Calculated properties

Tl2CaSnO6 in No. 146
functional: r2SCAN
basal-plane hole effective mass: 6.2 m₀
c-axis hole effective mass: 5.3 m₀

BaSr2PbO5 in Immm
functional: r2SCAN
hole effective mass along b: 0.74 m₀
c-axis hole effective mass: 6.7 m₀
a-axis hole effective mass: 15 m₀

Ba2CdBr6 in No. 14
functional: r2SCAN+rVV10
hole mass 6° off the c-axis: 3.2 m₀
hole eff. mass (6° from bc-plane normal): 5.9 m₀
hole effective mass along b: 9.2 m₀

Na2DySbTe4 in P2/m
functional: r2SCAN+rVV10
valence-band hole effective mass at an angle of 10° to a: 0.16 m₀
hole effective mass mh* at 10° from the (001) normal: 0.74 m₀
hole effective mass along b: 0.86 m₀

Co3MnO8 in P63mc
functional: r2SCAN+U
basal-plane hole effective mass: 11 m₀

K2Li2HfSe4 in No. 12
functional: r2SCAN
hole effective mass along b: 0.30 m₀
valence-band hole effective mass at an angle of 2° to a: 1.5 m₀
hole effective mass mh* at 2° from the (001) normal: 39 m₀

Rb2CuBr3 in No. 62
functional: r2SCAN+rVV10
hole effective mass along b: 2.5 m₀
c-axis hole effective mass: 23 m₀
a-axis hole effective mass: 36 m₀

NaNiPdO4 in No. 74
functional: r2SCAN+U
hole effective mass along b: 2.0 m₀
c-axis hole effective mass: 2.6 m₀
a-axis hole effective mass: 5.3 m₀

Bi3AsO7 in No. 2
functional: r2SCAN
valence-band hole effective mass at an angle of 13° to a: 2.0 m₀
hole eff. mass (21° from [1−11]): 3.5 m₀
hole eff. mass (5° from [011]): 5.1 m₀

CeMgTeO6 in No. 163
functional: r2SCAN
basal-plane hole effective mass: 4.0 m₀
c-axis hole effective mass: 2.7 m₀

CuAu2F8 in No. 14
functional: r2SCAN
hole effective mass along b: 7.7 m₀
valence-band hole effective mass at an angle of 14° to a: 26 m₀
hole effective mass mh* at 14° from the (001) normal: 29 m₀

10H-ZnS
functional: r2SCAN
basal-plane hole effective mass: 1.1 m₀
c-axis hole effective mass: 1.4 m₀
observed: ZnS (phase not stated): hole mass 0.49 m_e (in the basal plane); ZnS (wurtzite, P63mc): hole mass 1.4 m_e (along c, A valence band)

Cs3SbS4 in No. 62
functional: r2SCAN+rVV10
a-axis hole effective mass: 7.2 m₀
hole effective mass along b: 10 m₀
c-axis hole effective mass: 27 m₀

K3VO3Se in No. 161
functional: r2SCAN
basal-plane hole effective mass: 38 m₀
c-axis hole effective mass: 11 m₀

Cs4AmO5 in No. 79
functional: r2SCAN
basal-plane hole effective mass: 10 m₀
c-axis hole effective mass: 29 m₀

MnGa2Br6Cl2 in No. 12
functional: r2SCAN+U+rVV10
hole eff. mass (17° from [10−1]): 3.4 m₀
hole effective mass along b: 13 m₀
hole eff. mass (20° from [101]): 37 m₀

CuGaF6 in No. 148
functional: r2SCAN
basal-plane hole effective mass: 18 m₀
c-axis hole effective mass: 8.2 m₀

CoMnO4 in No. 12
functional: r2SCAN+U+rVV10
hole eff. mass (3° from [10−1]): 1.4 m₀
hole effective mass along b: 2.7 m₀
hole effective mass mh* at 22° from the (001) normal: 4.4 m₀

HgInTeI in No. 156
functional: r2SCAN+rVV10
basal-plane hole effective mass: 1.8 m₀
c-axis hole effective mass: 0.15 m₀

Pb2ReF8 in No. 2
functional: r2SCAN+rVV10
hole eff. mass (11° from [011]): 11 m₀
hole eff. mass (10° from [1−11]): 14 m₀
hole eff. mass (11° from [110]): 24 m₀

CaCr2Se4 in P2/m
functional: r2SCAN
hole eff. mass (5° from bc-plane normal): 0.63 m₀
hole effective mass along b: 1.7 m₀
hole mass 5° off the c-axis: 2.3 m₀

Rb2SiTeSe2 in No. 12
functional: r2SCAN+rVV10
hole effective mass along b: 0.83 m₀
hole mass 12° off the c-axis: 1.1 m₀
hole eff. mass (12° from bc-plane normal): 2.4 m₀

SrCaLaBiO6 in No. 7
functional: r2SCAN
hole effective mass along b: 4.3 m₀
valence-band hole effective mass at an angle of 8° to a: 6.3 m₀
hole effective mass mh* at 8° from the (001) normal: 7.2 m₀

ZrS2I2 in P-1
functional: r2SCAN+rVV10
hole eff. mass (18° from [1−1−1]): 1.0 m₀
hole eff. mass (25° from [1−11]): 1.9 m₀
hole eff. mass (19° from [11−1]): 11 m₀